With r²SCAN, we obtain for Au$_5$Ba (No. 191) a volume of the conventional unit cell (6 atoms) of 134.1 Å³ and a volume per atom of 22.35 Å³.
Calculations on Ir$_2$La (No. 227) with r²SCAN yield a volume of the conventional unit cell of 457.0 Å³ and a number of formula units Z of 8.
Calculations on YNiCuSi2 (I-4m2) with GGA-PBEsol yield a volume of the conventional unit cell of 148.8 Å³ and a number of atoms in the cell of 10.
Calculations on InSbSe$_3$ (No. 161) with MACE-MPA-0 (machine-learned potential) yield a volume of the conventional unit cell (hexagonal axes, Z = 6) of 880.3 Å³.
Calculations on Co$_3$Mn (No. 221) with SevenNet-0 (machine-learned potential) yield a volume of the conventional unit cell (4 atoms) of 42.07 Å³.
Calculations on CuHfNiO$_4$ (No. 2) with r2SCAN+U yield a volume of the conventional unit cell of 441.0 Å³ and a number of atoms in the cell of 42.
With GAM, we obtain for ordered AuMg$_{0.5}$Zn$_{0.5}$ (No. 123) a volume of the conventional unit cell of 70.90 Å³ and a number of atoms in the cell of 4.
With r²SCAN, we obtain for CGaNb$_3$ (No. 63) a volume of the conventional unit cell (Z = 4) of 297.1 Å³.
Calculations on AlCu$_2$GaS$_4$ (No. 82) with vdW-DF2 yield a volume of the conventional unit cell of 332.0 Å³, a number of atoms in the cell of 16 and a volume per atom of 20.75 Å³.
With HSE, we obtain for CrIr$_6$Ru$_2$ (No. 12) a volume of the conventional unit cell of 243.8 Å³ and a number of atoms in the cell of 18.
Calculations on Cu$_2$Ni$_2$Ru (No. 12) with CHGNet 0.3.0 (machine-learned potential) yield a volume of the conventional unit cell (10 atoms) of 119.2 Å³.
With GGA-PBE, we obtain for ordered Cd$_{0.5}$Hg$_{0.5}$Te (No. 156) a volume of the conventional unit cell of 146.3 Å³, a number of atoms in the cell of 4 and a volume per atom of 36.59 Å³.
With PET-OMat-S (machine-learned potential), we obtain for HfCd2 (Fd-3m) a volume of the conventional unit cell of 510.6 Å³ and a number of atoms in the cell of 24.
With PET-OMat-S (machine-learned potential), we obtain for Cu$_2$FeNi (No. 99) a volume of the conventional unit cell of 46.03 Å³ and a number of formula units Z of 1.
With r2SCAN+rVV10, we obtain for CdLiSe$_3$Tl (No. 8) a volume of the conventional unit cell (12 atoms) of 327.0 Å³.
Calculations on Hf$_2$S$_3$Te$_3$Zr (No. 156) with rev-vdW-DF2 yield a volume of the conventional unit cell (Z = 1) of 232.4 Å³.
Calculations on PtV$_3$ (No. 223) with DFT-LDA yield a volume of the conventional unit cell (Z = 2) of 104.9 Å³.
Calculations on AlMn$_2$Zn (No. 123) with MACE-MPA-0 (machine-learned potential) yield a volume of the conventional unit cell of 53.35 Å³ and a number of formula units Z of 1.
With r2SCANh, we obtain for F$_6$MoNiRb (No. 216) a volume of the conventional unit cell of 538.2 Å³ and a number of atoms in the cell of 36.
With SevenNet-0 (machine-learned potential), we obtain for Ge$_{11}$Sn (No. 21) a volume of the conventional unit cell (Z = 2) of 594.9 Å³.
Calculations on Ag$_6$Ca$_3$MgSc$_2$ (No. 107) with r²SCAN yield a volume of the conventional unit cell (Z = 2) of 530.3 Å³.
With GGA-PBE, we obtain for AsNiPd (No. 189) a volume of the conventional unit cell (9 atoms) of 127.6 Å³ and a volume per atom of 14.17 Å³.
With r2SCAN+rVV10, we obtain for Cd$_2$Cs$_2$Te$_3$ (No. 92) a volume of the conventional unit cell (Z = 4) of 1154 Å³.
With r²SCAN, we obtain for Al$_4$CsLaSi$_4$ (No. 164) a volume of the conventional unit cell (10 atoms) of 243.4 Å³ and a volume per atom of 24.34 Å³.